First-principles data

At the PBEsol level, monoclinic Ga6PAs5 (C2) shows a conventional cell volume (24 atoms) of 532.8 Å³ and a volume per atom of 22.20 Å³. According to r2SCAN+rVV10, trigonal Pb3Al3SbSi2O14 (P321) has a unit-cell volume (23 atoms) of 296.5 Å³. According to r2SCAN+U+rVV10, monoclinic CuSiF6·4H2O (P21/c) has a unit cell volume (40 atoms) of 335.2 Å³. At the r2SCAN level, cubic calcium dichloride (CaCl2) (Fm-3m) shows a volume of the conventional unit cell of 301.7 Å³ and a number of atoms in the cell of 12. According to PBEsol, monoclinic Cs2Mg2SnTe4 (C2/m) has a conventional cell volume of 662.5 Å³ and a number of formula units Z of 2. According to PBE, hexagonal Y2RhSi3 (P6/mmm) has a cell volume V of 230.6 Å³, a number of formula units Z of 2 and a volume per atom of 19.22 Å³. At the r2SCAN level, rhombohedral Cd2Zn2STe3 (R3m) shows a unit cell volume (hexagonal axes) of 706.6 Å³ and a number of formula units Z of 3. According to r2SCAN, orthorhombic RbKS (Pnma) has a volume of the unit cell of 390.0 Å³, a number of formula units Z of 4 and a volume per atom of 32.50 Å³.